Compound & Space group & Theory & Result \\
\hline
BaZnIn & P-6m2 & DFT-r2SCAN & convex hull distance ΔE_hull 65 meV/atom; cohesive energy (E_coh) 2.37 eV atom⁻¹; density of states at the Fermi level 0.48 per eV per atom; bare electronic specific heat coefficient γ 3.39 mJ/(mol K²); density 5.62 g cm⁻³ \\
Sc5Sn3 & P63/mcm & DFT-r2SCAN & heat capacity at constant pressure (T = 300 K) 196.0 J/(mol K); specific heat capacity at 300 K 0.337 J/g·K; electronic contribution to the heat capacity 3.2 J/(mol K) \\